Simulation summary

SevenNet-0 (machine-learned potential) gives B3 BeSe a cell volume (Z = 4) of 139.9 Å³ and a volume per atom of 17.48 Å³.
PBEsol predicts that La2AsTe [P4/mmm] has a cell volume of 122.2 Å³ and a number of formula units Z of 1.